Simulation summary

AlInN$_{2}$ in Cm, No. 8 | PBE | unit cell volume 210.4 Å³ | number of formula units Z 4
FeB-type YbCu | r2SCAN | unit cell volume (Z = 4) 172.2 Å³
alpha-germanium(II) selenide in Pnma, No. 62 | rev-vdW-DF2 | unit cell volume 188.7 Å³ | number of atoms in the cell 8
chalcopyrite-type zinc silicon diphosphide | PET-OMAD-S (machine-learned potential) | unit cell volume 299.5 Å³ | number of atoms in the cell 16 | volume per atom 18.72 Å³
3C-germanium carbide | PET-MAD-S 1.6+D3(BJ) (machine-learned potential) | unit cell volume (8 atoms) 94.44 Å³
LaCu$_{3}$Ru$_{4}$O$_{12}$ in Im$\bar{3}$, No. 204 | r2SCAN | unit cell volume (Z = 2) 416.8 Å³
GdLuAl$_{4}$ in F$\bar{4}$3m, No. 216 | r2SCAN | unit cell volume (24 atoms) 474.2 Å³
BaPd$_{2}$Te$_{4}$ in P2$_{1}$/m, No. 11 | PBEsol | unit cell volume 419.6 Å³ | number of atoms in the cell 14
kesterite-type CZGeSe | PBEsol | unit cell volume 343.2 Å³ | number of atoms in the cell 16
Hf4BN3 in Pm-3m | LAK | unit cell volume 98.35 Å³ | number of atoms in the cell 8 | volume per atom 12.29 Å³
Li$_{2}$PuPN in I4/mcm, No. 140 | r2SCAN | unit cell volume (Z = 4) 297.6 Å³ | volume per atom 14.88 Å³
Sn$_{2}$PtS$_{4}$Se$_{2}$ in C2/m, No. 12 | HSE06+D3(BJ) | unit cell volume (18 atoms) 384.5 Å³
LaCO in C2/m | r2SCAN | unit cell volume 207.6 Å³ | number of formula units Z 4 | volume per atom 17.30 Å³
LaEuGa$_{3}$O$_{7}$ in Cmm2, No. 35 | r2SCAN | unit cell volume 687.4 Å³ | number of formula units Z 4
Zr$_{2}$Ti$_{2}$PdPt$_{3}$Si$_{4}$ in Fmm2, No. 42 | r2SCAN | unit cell volume 857.1 Å³ | number of formula units Z 4 | volume per atom 17.86 Å³
K2NbBiO6 in Fm-3m | MACE-MPA-0 (machine-learned potential) | unit cell volume 576.0 Å³ | number of atoms in the cell 40
MgSn$_{5}$ in P$\bar{6}$2m, No. 189 | HSE06 | unit cell volume (Z = 1) 155.6 Å³ | volume per atom 25.93 Å³
thallium vanadium sulfide in I$\bar{4}$3m, No. 217 | PBE0 | unit cell volume 444.6 Å³ | number of atoms in the cell 16
ordered Ga$_{0.8}$Al$_{0.2}$Sb in R3m, No. 160 | PBEsol | unit cell volume (hexagonal axes) 859.8 Å³ | number of atoms in the cell 30
Nd$_{3}$Ag$_{4}$Sn$_{4}$ in Immm, No. 71 | r2SCAN | unit cell volume (Z = 2) 535.0 Å³ | volume per atom 24.32 Å³
Co$_{3}$Ni in Pm$\bar{3}$m, No. 221 | PBEsol | unit cell volume 41.50 Å³ | number of formula units Z 1
RhCu$_{2}$In in I$\bar{4}$m2, No. 119 | SCAN | unit cell volume 112.2 Å³ | number of atoms in the cell 8
YPo in Fm-3m | HSE06 | unit cell volume (8 atoms) 251.1 Å³
RbSnSb in P3m1, No. 156 | TM | unit cell volume 113.6 Å³ | number of atoms in the cell 3
CsCaLaNi$_{6}$P$_{6}$ in P4/nmm, No. 129 | r2SCAN | unit cell volume (Z = 2) 512.7 Å³ | volume per atom 17.09 Å³
HfZrBi in Pnma, No. 62 | r2SCAN | unit cell volume (Z = 4) 282.1 Å³
Zn$_{4}$SSe$_{2}$Te in I$\bar{4}$2m, No. 121 | r2SCAN | unit cell volume 371.5 Å³ | number of formula units Z 2
SrCaSi in P42/mmc | PET-OMat-S (machine-learned potential) | unit cell volume 203.2 Å³ | number of atoms in the cell 6
MgPtO$_{2}$ in R$\bar{3}$m, No. 166 | PBEsol | unit cell volume (hexagonal axes) 135.7 Å³ | number of atoms in the cell 12 | volume per atom 11.31 Å³
MnIr$_{3}$Sn$_{2}$ in C2/m, No. 12 | r2SCAN | unit cell volume (12 atoms) 195.6 Å³ | volume per atom 16.30 Å³
MgPd$_{5}$Cu$_{2}$ in I4/mmm, No. 139 | r2SCAN | unit cell volume 227.2 Å³ | number of formula units Z 2 | volume per atom 14.20 Å³
cubic PbTiO3 in Pm-3m | PBEsol | unit cell volume (Z = 1) 60.40 Å³